Simulation summary

CdHgSSe (space group R3m) / r²SCAN / conventional cell volume (hexagonal axes): 658.0 Å³ / number of atoms in the cell: 24 / volume per atom: 27.42 Å³
PtRuY₂Zn (space group Imm2) / r2SCAN+rVV10 / conventional cell volume (10 atoms): 199.1 Å³
Bh CoPt (space group P-6m2) / EAM (force field) / unit cell volume (2 atoms): 25.38 Å³
PdTaNbS6 (space group Cm) / PBE+D3(BJ) / unit cell volume (18 atoms): 333.9 Å³
Pd2NiGa (space group P4/mmm) / OFR2 / unit cell volume (Z = 1): 53.24 Å³
HoCo2Ge (space group Pnma) / PBE / volume of the conventional unit cell (16 atoms): 249.8 Å³
HfTc2Al (space group Fm-3m) / PBEsol / unit-cell volume (Z = 4): 245.0 Å³ / volume per atom: 15.31 Å³
NbTaW₂ (space group P4mm) / PBEsol / cell volume V: 66.07 Å³ / number of formula units Z: 1 / volume per atom: 16.52 Å³
Sn2Ge5C (space group R3m) / GFN1-xTB (tight binding) / unit cell volume (hexagonal axes, 24 atoms): 474.5 Å³ / volume per atom: 19.77 Å³
zincblende gallium phosphide / PBEsol / unit cell volume: 160.8 Å³ / number of atoms in the cell: 8
Cl₅CuLi₄ (space group P4/nmm) / r²SCAN / unit cell volume (20 atoms): 351.2 Å³ / volume per atom: 17.56 Å³
Al₂Ge₂O₇ (space group C2/m) / r²SCAN / volume of the conventional unit cell: 235.0 Å³ / number of formula units Z: 2
KNaSbH (space group P3m1) / PBEsol / unit cell volume: 112.3 Å³ / number of formula units Z: 1 / volume per atom: 28.07 Å³
Ca3AlAs3 (space group Pnma) / r²SCAN / cell volume V: 688.2 Å³ / number of atoms in the cell: 28 / volume per atom: 24.58 Å³
zinc silicon phosphide (space group P3m1) / PBEsol / conventional cell volume: 75.57 Å³ / number of formula units Z: 1 / volume per atom: 18.89 Å³
iron carbodiimide (space group P6₃/mmc) / r2SCAN+rVV10 / unit cell volume (Z = 2): 80.48 Å³
Sc3Be2Si4 (space group P-62m) / r²SCAN / unit-cell volume (Z = 1): 139.4 Å³
Se₄SnTa (space group P2/m) / PBE+D3(BJ) / volume of the conventional unit cell (Z = 1): 145.3 Å³
As₅Ga₄In (space group I-4m2) / r2SCAN+rVV10 / unit-cell volume: 471.3 Å³ / number of atoms in the cell: 20
Ti2NbMoN2 (space group P4mm) / SevenNet-l3i5 (machine-learned potential) (remark: doubtful: it relaxed to a cell whose proportions differ from the given one's by over 8%) / cell volume V: 73.51 Å³ / number of atoms in the cell: 6
K4SiGeP4 (space group I222) / PET-MAD-S 1.6+D3(BJ) (machine-learned potential) / unit cell volume: 540.4 Å³ / number of formula units Z: 2 / volume per atom: 27.02 Å³
HfTe₄Ti (space group Imma) / r2SCAN+D3(BJ) / cell volume: 704.0 Å³ / number of formula units Z: 4
alpha-lithium oxide / r²SCAN / volume of the unit cell (Z = 4): 95.60 Å³
Fe₇Pd₂ (space group P-3m1) / SOGGA11 / unit-cell volume: 120.3 Å³ / number of formula units Z: 1
PbRhSn (space group Ima2) / r²SCAN / volume of the conventional unit cell (Z = 4): 251.1 Å³
Mg3Y3AgZn2 (space group P-62m) / SevenNet-l3i5 (machine-learned potential) (remark: doubtful: it relaxed to a cell whose proportions differ from the given one's by over 8%) / cell volume (9 atoms): 208.8 Å³ / volume per atom: 23.20 Å³
BaPtIn2 (space group Cmcm) / r²SCAN / unit cell volume: 433.3 Å³ / number of formula units Z: 4
Fe₆NdTe₈ (space group R-3) / PBE / unit cell volume (hexagonal axes): 1018 Å³ / number of atoms in the cell: 45
NbS₆Sn₂ (space group P-3m1) / LDA / unit-cell volume (Z = 1): 182.5 Å³ / volume per atom: 20.27 Å³
NiRhY₂ (space group Amm2) / r²SCAN / conventional cell volume (Z = 2): 165.2 Å³
FeIn₃Pt₁₂ (space group P4/mmm) / r²SCAN / unit cell volume (Z = 1): 252.9 Å³
Pd6AuAl (space group P4/mmm) / r²SCAN / unit cell volume (Z = 1): 120.1 Å³